Ir1 O9 P3 (Cc, no. 9) | DFT-r2SCAN | volume of the conventional unit cell 642.2 Å³ | number of atoms in the cell 52
Zn3Cu (P63/mmc) | DFT (LDA) | volume of the conventional unit cell (Z = 2) 100.5 Å³
Au1 In2 (Fm-3m, no. 225) | PET-OMAD-S (machine-learned potential) | volume of the conventional unit cell (12 atoms) 279.6 Å³ | volume per atom 23.30 Å³
Ca1 Li1 N2 Sc1 (P3m1, no. 156) | r²SCAN+rVV10 | volume of the conventional unit cell 64.10 Å³ | number of atoms in the cell 5
Cd1 Ga1 Ge1 Ni3 (P-6m2, no. 187) | DFT-r2SCAN | volume of the conventional unit cell 87.96 Å³ | number of atoms in the cell 6
Ag1 Al1 Pb1 Se4 (I-4, no. 82) | DFT-PBEsol | volume of the conventional unit cell 378.3 Å³ | number of formula units Z 2
C16 Os1 Si15 (Cm, no. 8) | DFT-r2SCAN | volume of the conventional unit cell (Z = 2) 673.9 Å³
Ba5 Hf12 N18 (P-31m, no. 162) | DFT-r2SCAN | volume of the conventional unit cell 506.5 Å³ | number of formula units Z 1
KLi2Pb2Cl8 (P-1) | DFT-PBEsol | volume of the conventional unit cell (Z = 1) 377.1 Å³
Ba4 O9 Ta2 (P-6, no. 174) | DFT-HSE06 | volume of the conventional unit cell 781.7 Å³ | number of atoms in the cell 45
Ru3As4Te2 (Pnnm) | r²SCAN+rVV10 | volume of the conventional unit cell (Z = 2) 336.2 Å³
Ag3 Ca3 Pd1 Sr1 (Pmm2, no. 25) | DFT-PBEsol | volume of the conventional unit cell (Z = 1) 194.9 Å³
Cu2 In1 S3 (Cm, no. 8) | DFT-HSE06 | volume of the conventional unit cell (Z = 2) 241.2 Å³
Rh3 Zn1 (P63/mmc, no. 194) | r²SCAN+SOC | volume of the conventional unit cell (Z = 2) 109.3 Å³
Cs2 S3 (Cmc21, no. 36) | MACE-MPA-0 (machine-learned potential) | volume of the conventional unit cell 736.8 Å³ | number of atoms in the cell 20 | volume per atom 36.84 Å³
Bi4 S1 Se5 (C2/m, no. 12) | PET-MAD-S 1.6 (machine-learned potential) | volume of the conventional unit cell 607.0 Å³ | number of formula units Z 2 | volume per atom 30.35 Å³